Crystal; Space group; Functional; Result
ScCu2 intermetallic; P6/mmm; GGA-PBEsol; "in-plane ρ0 × λ (⊥ c) 7.405 10⁻¹⁶ Ω m²; c-axis resistivity–mean free path product 12.61 10⁻¹⁶ Ω m²"
Ti2Te (titanium telluride); I4/mmm; r²SCAN; "in-plane ρ0 × λ (⊥ c) 13.05 10⁻¹⁶ Ω m²; c-axis resistivity–mean free path product 10.38 10⁻¹⁶ Ω m²"
TiVAl2 intermetallic; P4/mmm; GAM; "in-plane ρ0 × λ (⊥ c) 11.14 10⁻¹⁶ Ω m²; c-axis resistivity–mean free path product 10.04 10⁻¹⁶ Ω m²"
Sc2InS (scandium indium sulfide); R-3m; r²SCAN; "in-plane ρ0 × λ (⊥ c) 15.53 10⁻¹⁶ Ω m²; c-axis resistivity–mean free path product 22.42 10⁻¹⁶ Ω m²"
Ru2InSn; P4/mmm; GGA-PBEsol; "in-plane ρ0 × λ (⊥ c) 12.17 10⁻¹⁶ Ω m²; c-axis resistivity–mean free path product 11.81 10⁻¹⁶ Ω m²; Poisson's ratio from the Hill-averaged bulk and shear moduli 0.295; aggregate compressional wave velocity VP 5.277 km s⁻¹; polycrystalline shear wave velocity 2.843 km s⁻¹; Debye temperature from elastic wave velocities 373.9 K"
barium diazenide; I4/mmm; r2SCAN+D3(BJ); "in-plane ρ0 × λ (⊥ c) 15.00 10⁻¹⁶ Ω m²; c-axis resistivity–mean free path product 7.208 10⁻¹⁶ Ω m²"